[HSE06 hybrid DFT] antifluorite sodium sulphide in Fm-3m, Cu_i defect (remark: further charges may be stable): transition level above valence band (+2/+1) = 0.46 eV, transition level below conduction band (+2/+1) = 3.07 eV, transition level above valence band (+1/-1) = 3.26 eV, transition level below conduction band (+1/-1) = 0.27 eV
[r2SCAN meta-GGA] cubic TiNbRu2 in Fm-3m: absorption of a small sphere in water (400 to 700 nm) = 6.5 μm²/μm³, absorption of a small sphere in water (700 to 1350 nm) = 4.9 μm²/μm³
[r²SCAN+rVV10] Zr (0001) bonded to NaF (001) (rock salt structure) (remark: this method failed a lab check: a work of adhesion's change between two substrates): work of separation = 0.48 J/m², work of adhesion (at most twice the metal's surface energy) = 0.48 J/m², contact angle = 139 degrees
[r2SCAN meta-GGA] Sc2Ni6Si in C2/m: resistivity times mean free path along worst axis = 26.2 ×10⁻¹⁶ Ω m²